Computed values

DFT-r2SCAN gives Sr2CoN2 in I4/mmm (at 300 K) a lattice thermal conductivity of 7.7 W/(m K), an isotopically pure lattice thermal conductivity of 7.8 W/(m K), a lattice thermal conductivity in 100 nm grains of 5.6 W/(m K), a lattice thermal diffusivity of 4.0 mm²/s, an isochoric heat capacity of 1.92 MJ/(m³ K) and a heat capacity weighted anharmonic linewidth percent of frequency of 1.8.